Calculated properties

ScCoC2 (space group P4/nmm) by r2SCAN → bare intraband plasma frequency ħω_p 2.81 eV, lowest of the three principal unscreened plasma energies 2.51 eV, first (lowest) plasmon energy 8.70 eV, plasmonic quality factor −ε_1/ε_2 at 633 nm 0.05, solar-weighted absorptance of an optically thick sample 47 %, visible transmittance T_vis at a film thickness of 10 nm 28 %